First-principles data

| formula | symmetry | method | remark | result |
|---|---|---|---|---|
| MgZnO2 | Pmmn | MS-PBEl | - | volume of the unit cell 78.34 Å³; number of formula units Z 2 |
| InAlN2 | P3m1 | PET-OMat-S (machine-learned potential) | - | volume of the unit cell 53.00 Å³; number of atoms in the cell 4 |
| 1T-PtSe2 | - | DFT-LDA | - | volume of the unit cell 57.76 Å³; number of formula units Z 1; volume per atom 19.25 Å³ |
| CdGe2 | R-3m | DFT-LDA | - | volume of the unit cell (hexagonal axes, 9 atoms) 192.5 Å³; volume per atom 21.39 Å³ |
| B1 KBr | - | PET-OMat-S (machine-learned potential) | - | volume of the unit cell (Z = 4) 302.7 Å³ |
| NbScSr2O6 | I4/m | optPBE-vdW | - | volume of the unit cell 268.6 Å³; number of formula units Z 2 |
| In2AlAs3 | I-4m2 | PET-MAD-S 1.6 (machine-learned potential) | - | volume of the unit cell 317.3 Å³; number of formula units Z 2; volume per atom 26.44 Å³ |
| GaCu8 | I4/mmm | GFN1-xTB (tight binding) | - | volume of the unit cell 261.5 Å³; number of atoms in the cell 18; volume per atom 14.53 Å³ |
| Li4NpO5 | I4/m | HISS | - | volume of the unit cell (20 atoms) 193.1 Å³ |
| ZrS2O8 | P-3m1 | GGA-PBEsol | - | volume of the unit cell (Z = 1) 152.0 Å³ |
| Y3Zn | P4/mmm | r2SCAN+SOC | - | volume of the unit cell 112.9 Å³; number of formula units Z 1 |
| Al3Cd7 | C2/m | r²SCAN | - | volume of the unit cell 409.6 Å³; number of formula units Z 2 |
| Hf4TiN5 | R-3m | optB88-vdW | - | volume of the unit cell (hexagonal axes) 338.0 Å³; number of formula units Z 3 |
| Al5InAs3P3 | P3m1 | GFN1-xTB (tight binding) | - | volume of the unit cell 268.2 Å³; number of formula units Z 1 |
| SnLa2Br2 | R-3m | HSE06+D3 | - | volume of the unit cell (hexagonal axes) 544.0 Å³; number of atoms in the cell 15; volume per atom 36.26 Å³ |
| UAsS | P4/nmm | SevenNet-l3i5 (machine-learned potential) | - | volume of the unit cell (6 atoms) 120.5 Å³ |
| Rb2NbSeCl5 | I4mm | optB88-vdW | - | volume of the unit cell 508.8 Å³; number of formula units Z 2; volume per atom 28.26 Å³ |
| Al4MgSr | P6/mmm | HISS | - | volume of the unit cell (6 atoms) 133.7 Å³ |
| RuW2Ti | Immm | GGA-PBEsol | - | volume of the unit cell 120.0 Å³; number of atoms in the cell 8 |
| CoPd4Zn3 | I4/mmm | r²SCAN | - | volume of the unit cell 221.6 Å³; number of atoms in the cell 16; volume per atom 13.85 Å³ |
| L12 Fe3Ge | - | r²SCAN | doubtful | volume of the unit cell (4 atoms) 49.23 Å³ |
| MnP-type NiSi | Pnma | WC | - | volume of the unit cell (8 atoms) 95.34 Å³ |
| orthorhombic NiGe | Pnma | DFT-LDA | - | volume of the unit cell (8 atoms) 101.9 Å³ |
| In2Li2GeS6 | Cc | vdW-DF2 | - | volume of the unit cell 1089 Å³; number of atoms in the cell 44 |
| Pd9WMgLi | I4/mmm | HISS | - | volume of the unit cell (Z = 4) 716.0 Å³ |
| In4Rb | I4/mmm | r²SCAN | - | volume of the unit cell 309.9 Å³; number of formula units Z 2 |
| AlFeLa2O6 | R-3 | r²SCAN | - | volume of the unit cell (hexagonal axes) 346.5 Å³; number of atoms in the cell 30 |
| Ti2GeO3 | Pmc2_1 | r2SCAN+U | - | volume of the unit cell (Z = 8) 631.2 Å³ |
| IrZr3S | Cmcm | r²SCAN | - | volume of the unit cell (20 atoms) 395.4 Å³; volume per atom 19.77 Å³ |
| Sc2Lu2S4Br3Cl | Fmm2 | rVV10 | - | volume of the unit cell 1260 Å³; number of formula units Z 4 |
| GaAl3PAs2Sb | P1 | GGA-PBEsol | - | volume of the unit cell (8 atoms) 189.0 Å³ |
| CuRuTi2 | P4mm | GGA-PBE | - | volume of the unit cell 58.61 Å³; number of atoms in the cell 4; volume per atom 14.65 Å³ |